First-principles data

* Li4SrCu3F12 (space group Im-3): r²SCAN cell volume V (40 atoms) 406.8 Å³
* half-Heusler IrNbGe: WC volume of the conventional unit cell 211.9 Å³, number of formula units Z 4
* HfS2 (space group P4_2/nmc): rev-vdW-DF2 volume of the unit cell (Z = 2) 120.7 Å³
* MoRu (space group P-6m2): GGA-PBEsol volume of the unit cell (Z = 1) 28.60 Å³